Compound & Space group & Method & Remark & Result \\
\hline
Fe2CoNi2 & I4mm & EAM (force field) & doubtful: it relaxed to a cell whose proportions differ from the given one's by over 8% & unit cell volume 114.0 Å³; number of formula units Z 2; volume per atom 11.40 Å³ \\
Fe8Ni & C2/m & r²SCAN & - & unit cell volume 209.0 Å³; number of atoms in the cell 18; volume per atom 11.61 Å³ \\
Sr2AsI & R-3m & rev-vdW-DF2 & - & unit cell volume (hexagonal axes, 12 atoms) 429.7 Å³ \\
LiHf2Al5 & Pbam & r²SCAN & - & unit cell volume (16 atoms) 267.2 Å³ \\
MnNiCu2 & I-4m2 & r²SCAN & - & unit cell volume (8 atoms) 94.33 Å³ \\
KFe2S3 & Cmcm & r²SCAN+rVV10 & - & unit cell volume (24 atoms) 529.2 Å³ \\
fcc lanthanum & - & PBEsol & - & unit cell volume (4 atoms) 134.9 Å³ \\
CaBe(CO3)2 & C2/c & r²SCAN & - & unit cell volume 406.4 Å³; number of atoms in the cell 40 \\
NaGeP & P63mc & PBEsol & - & unit cell volume 128.3 Å³; number of atoms in the cell 6 \\
Cu3Ge2Sb & P63/mmc & r²SCAN & - & unit cell volume 200.0 Å³; number of formula units Z 2 \\
Tm2AlSi2 & Immm & r²SCAN & - & unit cell volume 194.1 Å³; number of atoms in the cell 10 \\
ordered In0.75Al0.25N & Pmm2 & PET-OMAD-S+D3(BJ) (machine-learned potential) & - & unit cell volume (8 atoms) 110.6 Å³ \\
Be3SiPS2Cl3 & I212121 & r²SCAN+rVV10 & - & unit cell volume (Z = 4) 733.2 Å³; volume per atom 18.33 Å³ \\
MgPt2Ni & Cmmm & r²SCAN+rVV10 & - & unit cell volume (8 atoms) 112.0 Å³; volume per atom 14.00 Å³ \\
PtZn2In & I-4m2 & HSEsol+SOC & - & unit cell volume (Z = 2) 124.5 Å³ \\
V3B2 & P4/mbm & PET-MAD-S 1.6 (machine-learned potential) & - & unit cell volume (Z = 2) 98.03 Å³ \\
InScAl2O6 & P21/c & SevenNet-l3i5 (machine-learned potential) & - & unit cell volume 225.6 Å³; number of formula units Z 2 \\
TiSTe & Aem2 & rev-vdW-DF2 & - & unit cell volume (12 atoms) 284.5 Å³ \\
LiPdGa2 & Fm-3m & PET-MAD-S 1.6 (machine-learned potential) & - & unit cell volume 229.0 Å³; number of atoms in the cell 16; volume per atom 14.31 Å³ \\
Lu16Zr15O51(PO4)N & Pm & r²SCAN & - & unit cell volume (Z = 1) 1370 Å³ \\
barium tetratitanate & Pmmn & r²SCAN & - & unit cell volume (28 atoms) 348.6 Å³ \\
LaCuO3 & Pm-3m & r²SCAN+U & - & unit cell volume (Z = 1) 56.85 Å³ \\
Fe6H & P-4m2 & r²SCAN & - & unit cell volume (7 atoms) 72.73 Å³; volume per atom 10.39 Å³ \\
BaSr2Sn3O9 & P4/mmm & SevenNet-0 (machine-learned potential) & - & unit cell volume (Z = 1) 212.5 Å³; volume per atom 14.17 Å³ \\
KCdSb & P4/nmm & r²SCAN+rVV10 & - & unit cell volume (6 atoms) 188.3 Å³ \\
LuInV2O8 & I-4 & PBEsol+U & - & unit cell volume (24 atoms) 268.8 Å³; volume per atom 11.20 Å³ \\
Ba3P4 & Fdd2 & r²SCAN & - & unit cell volume 1698 Å³; number of atoms in the cell 56 \\
Pr2CuS & Cmcm & r²SCAN & - & unit cell volume 398.2 Å³; number of atoms in the cell 16 \\
CsNdS2 & R-3m & r²SCAN+rVV10 & - & unit cell volume (hexagonal axes, 12 atoms) 370.3 Å³ \\
Na2MgPuCl8 & P2/m & r²SCAN+rVV10 & - & unit cell volume (12 atoms) 305.4 Å³ \\
BaMgSnSe4 & P4/nbm & PBEsol & - & unit cell volume (Z = 2) 424.2 Å³; volume per atom 30.30 Å³ \\
ordered Ta0.25Nb0.75P & Pmm2 & PBE & - & unit cell volume 127.9 Å³; number of atoms in the cell 8 \\